rVV10 run on Pb3TeSe8 [R-3m] finished: unit cell volume (hexagonal axes, Z = 3) = 1012 Å³